First-principles data

Co3PO7 (No. 160) by SevenNet-0 (machine-learned potential) (remark: not the ground state) => incompressibility 66 GPa
Rh8Al (No. 139) by r2SCAN meta-GGA => incompressibility 259 GPa